Simulation summary

| Compound | Symmetry | System | Functional | a-axis κph within one 100 nm crystallite [W m⁻¹ K⁻¹] | κL ∥ b (within one 100 nm grain) [W m⁻¹ K⁻¹] | c-axis κph within one 100 nm crystallite [W m⁻¹ K⁻¹] |
|---|---|---|---|---|---|---|
| Ga4CO4 | Cmc21 | at 600 K | r²SCAN | 6.4 | 3.4 | 4.5 |